Computed values

Zr2TiSn (#123) by HSE06 hybrid DFT (remark: doubtful: the cell and its end members may not have kept one structure) => energy of mixing ΔE_mix (reference states: Ti3Sn and Zr3Sn, both in space group Pm-3m) 24.28 meV per atom
TiNi2Si2 (#139) by HISS => near-Fermi-level density of states (DOS, window half-width ≈ 0.2 eV) 0.451 states/eV per atom
Mn2FeNi (#25), at 4 GPa by DFT (PBEsol) (remark: without LO-TO splitting) => highest optical phonon frequency at Γ 345 cm^-1
Cd3Mg3S2Se4 (#156), -1% uniaxial strain along [11-20] by HSE06 hybrid DFT => theoretical energy band gap 2.22 eV
ScGeSbTe4 (#1) by HSE12 => theoretical widest gap in the density of states around EF 0.434 eV, theoretical energy gap between occupied and unoccupied states 0.434 eV
CsRbV2Br8 (#148) by HSE06 hybrid DFT => highest V on-site moment magnitude within atom-centered spheres 1.75 μB
Co8RuS8 (Fm-3m), (110) surface, ending in half a plane of Co4S4 over Co4RuS4 and Co4S4 by r2SCAN meta-GGA => surface energy per unit area 1.23 J/m2
wurtsalt ZnZrN2 by r2SCAN meta-GGA => refractive index for light polarized perpendicular to the c axis 2.911, refractive index for light polarized along the c axis 2.623
AgHf4S8 (#166) by r2SCAN meta-GGA => 4d orbital population per Ag atom (occupied states) 9.9, normalized first moment of the occupied Ag 4d projected density of states about EF -4.29 eV, 5d orbital population per Hf atom (occupied states) 2.7, 3p orbital population per S atom (occupied states) 4.6, normalized first moment of the occupied S 3p projected density of states about EF -4.21 eV
SrHf(BO3)2 (#148) by r2SCAN shifted to the HSE06 gap => long-wavelength index of refraction 1.74, ion-clamped dielectric constant 3.02, refractive index at 589 nm 1.76, birefringence Δn at long wavelengths 0.070, birefringence Δn at 589 nm 0.073, Abbe number 61
MgB9N (R-3m), (01-12) surface, ending in Mg (out of MgN) over N (out of MgN) and B, from the bulk band edges by HSE06 hybrid DFT => conduction band minimum below the vacuum level 2.77 eV
fluorine interstitial at the ScSi(010)/Si(001) interface, 1.69×10¹⁴ per cm² by r2SCAN meta-GGA (remark: an idealized interface; this method failed its lab check) => interstitial energy in the silicon interior with respect to the main interface site 2.22 eV, energy of the substitutional solute in the first atomic layer on the Si side, relative to the primary interface site 0.14 eV, ΔE (main interface site → interfacial interstitial site) 0.00 eV, E(interstitial in ScSi bulk) − E(main interface site) -0.09 eV
cesium trivanadate (#11) by r2SCAN meta-GGA => shear modulus μ 16.8 GPa, elastic modulus (E) 42.8 GPa, Poisson ratio (ν) 0.28, D_calc 3.89 g/cm³, incompressibility K 28.9 GPa, universal anisotropy factor AU 4.0
R-3m PtTe(0001) on P-4m2 Ga2AsP(100) [zincblende (110)] by r2SCAN+rVV10 => shortest film–substrate distance 2.99 Å, potential step due to the interface dipole -0.176 eV
AgZn2GaO4 (#121), O vacancy (V_O), in equilibrium with the phases into which the crystal would decompose by r2SCAN with HSE06 band edges (remark: further charges may be stable) => defect formation energy at mid-gap 2.36 eV
K6Br2Cl3F (#12) by r2SCAN+rVV10 => 3p orbital population per K atom (occupied states) 6.0, potassium 3p band centre (filled states only, valence band top at zero) -11.27 eV, 4p orbital population per Br atom (occupied states) 5.8, bromine 4p band centre (filled states only, valence band top at zero) -0.46 eV, 3p orbital population per Cl atom (occupied states) 5.8, chlorine 3p band centre (filled states only, valence band top at zero) -0.83 eV
NbSi2 on GaP(001) by r2SCAN with HSE06 band edges (remark: this method failed a lab check: a barrier's change between two contacts on one III–V crystal; this method failed a lab check: a barrier's change between two nitrides or other such compounds on Si or Ge) => Schottky barrier height for electrons 1.15 eV, Schottky barrier height for holes 1.09 eV
Mg2Hf (#139) by r2SCAN meta-GGA => size of the spin moment per hafnium atom with spin-orbit interaction included 0.36 μB
Ti3Ir2Pd (#123) by r2SCAN meta-GGA => DOS at EF with SOC 0.78 per eV per atom
MgCrF6 (P312) by r2SCAN+U shifted to the HSE06 gap => long-wavelength index of refraction 1.61, ion-clamped dielectric constant 2.61, refractive index at 589 nm 1.64, birefringence Δn at long wavelengths 0.015, birefringence Δn at 589 nm 0.012, Abbe number 25
BaPdGeSi2 (#107) by r2SCAN meta-GGA => Vzz at the Ba nucleus 1.72 ×10²¹ V/m², asymmetry parameter of the electric field gradient at Ba 0.00, magnitude of e²qQ/h at the Ba site 9.81 MHz, highest pure quadrupole resonance frequency of barium 4.90 MHz, Vzz at the Ge nucleus -4.45 ×10²¹ V/m², asymmetry parameter of the electric field gradient at Ge 0.00
Na2CuCl4 (#12) by HSE06 hybrid DFT => highest Cu on-site moment magnitude within atom-centered spheres 0.67 μB
MoPt2-type VNi2, +1% uniaxial strain along [001] by DFT (PBEsol) => softest optical mode frequency at q = 0 (negative if unstable) 193.4 cm^-1
fluorite-type PtSn2 (#225), at 600 K by r2SCAN meta-GGA => third-order anharmonic force in classically sampled thermal configurations as a percent of the harmonic force 30, 4ph percentage of the scattering rate of heat-carrying modes 15, percentage of lattice thermal conductivity from wave-like tunnelling 7